DFT results

| Compound | Symmetry | Case | Theory | Result |
|---|---|---|---|---|
| Mg2CdSc6In3 | C2/m, #12 | +2.4% (100) biaxial strain | DFT (r2SCAN) | lowest q = 0 optical phonon frequency ν_opt (minus sign if imaginary) 42.76 1/cm |
| TiNiGe | P-6m2, #187 | - | hybrid DFT (HSE06) | lowest q = 0 optical phonon frequency ν_opt (minus sign if imaginary) 119.8 1/cm |
| C3H12GaN | R3m, #160 | - | PET-MAD-S 1.6+D3(BJ) (machine-learned potential) | lowest q = 0 optical phonon frequency ν_opt (minus sign if imaginary) -82.82 1/cm |
| Ga2Al2P3Sb | C2, #5 | - | SG4 | lowest q = 0 optical phonon frequency ν_opt (minus sign if imaginary) 82.38 1/cm |
| HfPd2Ag | I4/mmm, #139 | cell parameters taken from HfPd2Cu | DFT (r2SCAN) | lowest q = 0 optical phonon frequency ν_opt (minus sign if imaginary) 130.3 1/cm |
| Ti3S3Se2Te | P3m1 | - | rVV10 | lowest q = 0 optical phonon frequency ν_opt (minus sign if imaginary) 22.03 1/cm |
| trirutile ZnTa2O6 | - | -3% uniaxial strain parallel to [001] | DFT (PBEsol) | lowest q = 0 optical phonon frequency ν_opt (minus sign if imaginary) 32.58 1/cm; mean electronic dielectric constant ε_∞ 5.606; static refractive index n(0) averaged over directions 2.368; birefringence (n_e − n_o) 0.058 |
| Rh2Ni3 | Immm, #71 | -0.5% (100) biaxial strain | DFT (r2SCAN) | lowest q = 0 optical phonon frequency ν_opt (minus sign if imaginary) 107.8 1/cm |
| NaAsTi2O6 | C2/m, #12 | - | MACE-MPA-0 (machine-learned potential) | lowest q = 0 optical phonon frequency ν_opt (minus sign if imaginary) -215.6 1/cm |
| In3GaP3As | Cm, #8 | +2.4% (001) biaxial strain | DFT (PBEsol) | lowest q = 0 optical phonon frequency ν_opt (minus sign if imaginary) 51.01 1/cm |
| TiCuZnAl | Pmmm, #47 | - | vdW-DF-C09 | lowest q = 0 optical phonon frequency ν_opt (minus sign if imaginary) 138.9 1/cm |
| Si | C2/m, #12 | at 2 GPa | DFT (PBEsol) | lowest q = 0 optical phonon frequency ν_opt (minus sign if imaginary) 57.87 1/cm |
| VWP2 | Imm2, #44 | - | DFT (PBEsol) | lowest q = 0 optical phonon frequency ν_opt (minus sign if imaginary) 186.0 1/cm; electron-phonon mass enhancement parameter λ 0.330; electronic MFP λ_e (T = 300 K) 6.994 nm |
| BaZnGa2Al | I-4m2, #119 | -1% uniaxial strain parallel to [001] | DFT (PBEsol) | lowest q = 0 optical phonon frequency ν_opt (minus sign if imaginary) 71.53 1/cm |
| L12 Mn3Pt | Pm-3m, #221 | +1.2% uniaxial strain parallel to [110] | DFT (r2SCAN) | lowest q = 0 optical phonon frequency ν_opt (minus sign if imaginary) 125.9 1/cm |
| HfZrAu8 | P4/m, #83 | - | DFT (r2SCAN) | lowest q = 0 optical phonon frequency ν_opt (minus sign if imaginary) 48.30 1/cm |